DFT results

| Compound | Symmetry | Method | Result |
|---|---|---|---|
| Ac<sub>3</sub>BC<sub>2</sub>N | P2/m | r²SCAN | conventional cell volume (7 atoms) 139.3 Å³ |
| MnFe6Ge6 | Immm | r²SCAN | volume of the unit cell (Z = 2) 354.1 Å³; volume per atom 13.62 Å³ |
| Ti<sub>2</sub>CN | Cmmm | MACE-MPA-0 (machine-learned potential) | volume of the conventional unit cell 236.1 Å³; number of atoms in the cell 24 |
| alpha-cristobalite SiO<sub>2</sub> | - | rigid-ion Morse (force field) | cell volume (12 atoms) 159.4 Å³ |
| Li<sub>6</sub>AsBi | Amm2 | vdW-DF | unit-cell volume 312.0 Å³; number of formula units Z 2 |
| PdF<sub>4</sub> | Fdd2 | GGA-PBEsol | volume of the conventional unit cell 510.3 Å³; number of atoms in the cell 40; volume per atom 12.76 Å³ |
| Ni | Fm-3m | GGA-PBE | unit cell volume 43.58 Å³; number of atoms in the cell 4 |
| AlNbO4 | P-4m2 | optB88-vdW | cell volume 60.52 Å³; number of atoms in the cell 6 |
| TiTaCo<sub>6</sub> | Fm-3m | vdW-DF2 | volume of the unit cell 398.9 Å³; number of atoms in the cell 32 |
| SrLaAgZn | Pm | r²SCAN | cell volume V (Z = 1) 118.4 Å³ |
| cadmoindite (CdIn<sub>2</sub>S<sub>4</sub>) | - | r²SCAN | volume of the conventional unit cell (Z = 8) 1303 Å³ |
| Heusler Pd<sub>2</sub>ZrIn | - | rev-vdW-DF2 | volume of the conventional unit cell (16 atoms) 285.1 Å³ |
| CoBe<sub>4</sub>Ga | F-43m | r²SCAN | unit cell volume 210.2 Å³; number of atoms in the cell 24; volume per atom 8.760 Å³ |
| Li<sub>4</sub>NbSe<sub>2</sub>Cl<sub>3</sub> | R3m | HSE06+D3 | volume of the conventional unit cell (hexagonal axes) 477.3 Å³; number of atoms in the cell 30 |
| KTlSe | Pbcm | r²SCAN+rVV10 | unit cell volume 367.8 Å³; number of formula units Z 4 |
| PbMnO3 | Fd-3m | r²SCAN+rVV10 | unit cell volume (80 atoms) 972.8 Å³; volume per atom 12.16 Å³ |